First-principles data

Calculations on tetragonal UNa2GeO6 in #84 with r2SCAN yield a hole mass (in the ab plane) of 6.1 m_e and a hole mass (along c) of 4.4 m_e.
With r2SCAN+rVV10, we obtain for orthorhombic SnCuLaSe3 in #63 a hole mass (along b) of 0.87 m_e, a hole mass (along a) of 1.0 m_e and a hole mass (along c) of 3.9 m_e.